AuGaTeSe in I212121
functional: vdW-DF3-opt2
volume of the conventional unit cell (16 atoms): 442.3 Å³

tetragonal AgLaF4 in No. 123
functional: GGA-PBEsol
volume of the conventional unit cell: 93.94 Å³
number of formula units Z: 1
volume per atom: 15.66 Å³